Computed values

DFT-LDA predicts that AlGa2N5Y2 (R-3m, rhombohedral) has a hole effective mass (harmonic mean over directions) of 0.466 mₑ.

GGA-PBEsol gives AlMgZr2 (P4/mmm, tetragonal) an elastic tensor component C13 of 51.03 GPa, an elastic tensor component C33 of 134.1 GPa, an elastic tensor component C44 of 64.64 GPa, a Poisson's ratio ν_H in the Hill approximation of 0.277, a longitudinal wave velocity of the polycrystalline aggregate of 5.413 km/s and a v_t (polycrystal) of 3.006 km/s.

DD-RSH-CAM with spin-orbit coupling predicts that silver tantalate (R-3, rhombohedral) has a calculated bandgap of 5.2 eV.

r²SCAN predicts that NiPd4 (R-3m, rhombohedral) has a bulk modulus of 183 GPa.

BEEF-vdW predicts that Co2Ni8Pt (C2/m, monoclinic) has a mean density of states in a window of roughly ±0.4 eV centred on E_F of 1.279 states/eV per atom, a near-E_F spin polarization of -66.07 % and a largest local magnetic moment (spin contribution) of 1.768 μB.

r²SCAN predicts that bismuth copper oxyselenide (P4/nmm, tetragonal) has a high-frequency relative permittivity of 12.9, an ionic dielectric constant ε_ion of 90.8, an optical index n of 3.60, a birefringence δ of 0.260, a reflectivity below the band gap of 0.319 and a high-frequency polarizability α_∞ of 13.2 Å³ per formula unit.

r²SCAN predicts that the neutral Ni vacancy (V_{Ni}) in Ni2Ta (I4/mmm, tetragonal) (Ni-rich regime) has a formation energy of the unrelaxed defect of 2.02 eV and a net magnetic moment change Δμ of 0.0 μB.

r²SCAN predicts that vanadium-gallium (Cmcm, orthorhombic) has a mean Bader effective charge Q_B of V of 0.37 e and a mean Bader effective charge Q_B of Ga of -1.10 e.

HSE predicts that an O–vacancy defect pair (O_{P}–V_{P}) in 3C-gallium phosphide (remark: the host may rearrange around O_P–v_P(0); O_P–v_P can rearrange into a lower defect; v_P can rearrange into a lower defect) has a pair binding energy for O_{P} (q = +1) + V_{P} (q = -1) -> (O_{P}-V_{P}) (q = 0) (positive if bound) of 1.19 eV.

r²SCAN predicts that V2CoPtH (P4/mmm) has a free-carrier plasma frequency of 4.46 eV, an RMS Fermi velocity of 4.23 ×10⁵ m/s, a product of electrical resistivity ρ and carrier mean free path λ of 11.0 ×10⁻¹⁶ Ω m², a minimum plasma energy ħω_p of 4.05 eV, a Drude plasma energy (maximum over directions) of 4.65 eV and a product of bulk resistivity and mean free path (ρ_0λ) along the optimal axis of 9.86 ×10⁻¹⁶ Ω m².

HLE17 predicts that Mg2SeTe (I-42d, tetragonal) (biaxially strained by -0.75% in the (100) plane) has a calculated bandgap of 3.3 eV.

HSE predicts that MgPbSnTe3 (Imm2, orthorhombic) (biaxially strained by +2% in the (100) plane) has a calculated minimum direct band gap of 1.247 eV, an E_strain of 6.186 meV/atom and an average of the two in-plane principal stresses (tension taken as positive) of 1.550 GPa.

r²SCAN gives AsIrSb (P2_1/c, monoclinic) a bulk modulus of 149 GPa.

r²SCAN+rVV10 with HSE06 band edges predicts that the vanadium vacancy (Vac_{V}) in vanadium pentoxide (C2/m, monoclinic) (in equilibrium with the host's decomposition products) (remark: further charges may be stable) has a midgap formation energy of 5.05 eV.

r²SCAN+rVV10 gives AsCrSe4 (C2/m, monoclinic) (calculated at 600 K) a median mean free path of heat carriers of 12 nm, a median group velocity of heat-carrying phonons of 2.2 km/s and a thermal-conductivity-weighted median phonon lifetime of 4.8 ps.

r²SCAN predicts that BiCuNi (P4/nmm, tetragonal) has an average atomic basin volume of nickel from Bader analysis of 12.2 Å³, an average atomic basin volume of copper from Bader analysis of 13.6 Å³ and an average atomic basin volume of bismuth from Bader analysis of 24.3 Å³.